Simulation summary

formula, space group, theory, result
CdZrF6, Cmme, r²SCAN, unit-cell volume (Z = 4) 402.8 Å³; volume per atom 12.59 Å³
HfO2, Pmn2_1, PET-OMat-S+D3(BJ) (machine-learned potential), unit-cell volume (Z = 2) 66.51 Å³
CrAlSe3, Cmc2_1, rev-vdW-DF2, unit-cell volume (20 atoms) 445.5 Å³
Sr3NF3, P21/m, GGA-PBEsol, unit-cell volume (14 atoms) 255.5 Å³; volume per atom 18.25 Å³
TiSnPtS6, P-31c, rev-vdW-DF2, unit-cell volume (18 atoms) 376.5 Å³
PbHgSeTe, P2/m, GGA-PBEsol, unit-cell volume 223.5 Å³; number of atoms in the cell 8; volume per atom 27.94 Å³
MgHfOs2C4, P4mm, GGA-PBE, unit-cell volume 97.10 Å³; number of atoms in the cell 8
N2S3O, Cc, r²SCAN+D3(BJ), unit-cell volume 439.8 Å³; number of atoms in the cell 24